Calculated properties

According to r2SCAN+rVV10, Na3TlBr3Cl (Pm-3m) has a density of 3.95 g/cm³ and a cohesive energy of 3.02 eV/atom.
According to r2SCAN+rVV10, Th(CO3)2 (P4_2/nmc, tetragonal) has a density of 4.64 g/cm³ and a cohesive energy of 6.56 eV/atom.
According to r2SCAN, TiMn2B4 (Immm, orthorhombic) has a density of 5.61 g/cm³, an energy above competing phases of 31 meV/atom, a cohesive energy of 5.84 eV/atom and a states at Fermi level of 0.27 per eV per atom.
In the lab, MnZrF6 (R-3) shows a density of 3.18 g/cm³ (hexagonal, LiSbF6 type, X-ray density). According to r2SCAN, MnZrF6 (R-3, rhombohedral) has a density of 3.32 g/cm³ and a cohesive energy of 5.38 eV/atom.
According to r2SCAN, RaPd2As (P4/nmm) has a density of 8.39 g/cm³, an energy above competing phases of 43 meV/atom, a cohesive energy of 3.87 eV/atom and a states at Fermi level of 0.33 per eV per atom.
At the r2SCAN level, CeCu3Mn4O12 (Im-3, cubic) shows a density of 6.36 g/cm³, an energy above competing phases of -7 meV/atom, a cohesive energy of 5.07 eV/atom and a states at Fermi level of 0.37 per eV per atom.
According to r2SCAN, Gd6PdGa3 (Amm2, orthorhombic) has a density of 8.12 g/cm³, an energy above competing phases of 44 meV/atom, a cohesive energy of 4.24 eV/atom and a states at Fermi level of 0.93 per eV per atom.
According to PBEsol, MgCoGe (P4/nmm, tetragonal) has a density of 5.73 g/cm³ and a states at Fermi level of 0.56 per eV per atom.
As measured, TlYS2 (R-3m) has a = 4.04, c = 22.47 Å (alpha-NaFeO2 type). According to PBEsol, TlYS2 (R-3m, rhombohedral) has a density of 5.936 g/cm³, a mean distance to the nearest neighbour of 2.837 Å, a lattice constant a of 3.959 Å, a lattice constant c of 22.10 Å and a mean distance from the Tl site to its 6 nearest neighbours of 3.170 Å.
Experiment gives Li2ZnSb (F-43m) a density of 4.93 g/cm³ (CuHg2Ti type, Zn/Li disordered on two sites, X-ray diffraction). According to r2SCAN, Li2ZnSb (F-43m, cubic) has a density of 4.45 g/cm³, an energy above competing phases of 297 meV/atom, a cohesive energy of 2.04 eV/atom and a states at Fermi level of 0.70 per eV per atom.
According to r2SCAN+rVV10, In2SbPo2 (P-3m1, trigonal) has a density of 6.83 g/cm³, a cohesive energy of 2.80 eV/atom and a states at Fermi level of 0.009 per eV per atom.
At the r2SCAN level, Ra2SrMoO6 (P2_1, monoclinic) shows a density of 7.13 g/cm³, an energy above competing phases of 132 meV/atom and a cohesive energy of 5.43 eV/atom.
At the r2SCAN level, Cs2ZnO2 (C2/m, monoclinic) shows a density of 4.71 g/cm³ and a cohesive energy of 3.11 eV/atom.
According to PBEsol, Mn3Ni4Al (I4/mmm, tetragonal) has a density of 7.82 g/cm³ and a states at Fermi level of 0.72 per eV per atom.
According to r2SCAN, Cr3As (Pm-3n, cubic) has a density of 7.31 g/cm³, an energy above competing phases of 271 meV/atom, a cohesive energy of 3.26 eV/atom and a states at Fermi level of 0.59 per eV per atom.
Measurements on HoB2 (P6/mmm) find a density of 8.72 g/cm³ (hexagonal). At the r2SCAN level, HoB2 (P6/mmm) shows a density of 8.68 g/cm³ and a states at Fermi level of 0.28 per eV per atom.
At the r2SCAN level, KBaBi (F-43m, cubic) shows a density of 4.36 g/cm³ and a cohesive energy of 2.61 eV/atom.
At the r2SCAN+rVV10 level, MgHfF6 (R-3, rhombohedral) shows a density of 4.86 g/cm³, an energy above competing phases of 12 meV/atom and a cohesive energy of 5.74 eV/atom.
According to r2SCAN+rVV10, Cs3SiS3 (C2/m, monoclinic) has a density of 3.68 g/cm³, an energy above competing phases of -5 meV/atom and a cohesive energy of 3.71 eV/atom.
At the PBE level, Cs2TiS3 (Cmcm, orthorhombic) shows a density of 3.53 g/cm³ and a cohesive energy of 4.06 eV/atom.
According to r2SCAN+rVV10, Hg2Zn2(SO4)3 (Cc, monoclinic) has a density of 5.48 g/cm³, an energy above competing phases of 46 meV/atom and a cohesive energy of 3.91 eV/atom.
At the r2SCAN+D4 level, Te2S3Br2 (C2, monoclinic) shows a density of 4.02 g/cm³.
According to r2SCAN+rVV10, PbCdTeO6 (P4_2nm, tetragonal) has a density of 7.72 g/cm³ and a cohesive energy of 3.84 eV/atom.
According to r2SCAN, RbMgP (P4/nmm) has a density of 2.91 g/cm³ and a cohesive energy of 2.73 eV/atom.
According to r2SCAN, CsLaHgTe3 (Cmcm, orthorhombic) has a density of 5.83 g/cm³, an energy above competing phases of -30 meV/atom and a cohesive energy of 3.26 eV/atom.
According to r2SCAN, Zr3B5C (P-62m, hexagonal) has a density of 6.25 g/cm³, an energy above competing phases of 158 meV/atom, a cohesive energy of 7.02 eV/atom and a states at Fermi level of 0.22 per eV per atom.
According to r2SCAN, Sr3V4O12 (P4/mmm) has a density of 4.97 g/cm³, an energy above competing phases of 111 meV/atom, a cohesive energy of 5.94 eV/atom and a states at Fermi level of 0.24 per eV per atom.
According to r2SCAN, TiPd3 (I4/mmm, tetragonal) has a density of 10.27 g/cm³, an energy above competing phases of 42 meV/atom, a cohesive energy of 4.86 eV/atom and a states at Fermi level of 0.44 per eV per atom.
When TlCuS2 (I-42d) is measured, the density is 6.32 g/cm³ (chalcopyrite). At the PBE level, chalcopyrite TlCuS2 (I-42d) shows a density of 5.98 g/cm³, an energy above competing phases of 2 meV/atom, a cohesive energy of 3.14 eV/atom and a states at Fermi level of 0.039 per eV per atom.
According to r2SCAN+rVV10, TlInCl2 (Pmmn, orthorhombic) has a density of 5.57 g/cm³ and a cohesive energy of 3.00 eV/atom.
When BaMg(CO3)2 (norsethite, R32) is measured, the density is 3.838 g/cm³ (powder, X-ray density). At the r2SCAN level, norsethite BaMg(CO3)2 (R-3m, rhombohedral) shows a density of 3.86 g/cm³, an energy above competing phases of 2 meV/atom and a cohesive energy of 5.93 eV/atom.
Measurements on NaH4BO4 (triclinic, P-1) find a density of 1.909 g/cm³ (specific gravity). According to r2SCAN+rVV10, NaH4BO4 (C2, monoclinic) has a density of 2.22 g/cm³, an energy above competing phases of 34 meV/atom and a cohesive energy of 4.44 eV/atom.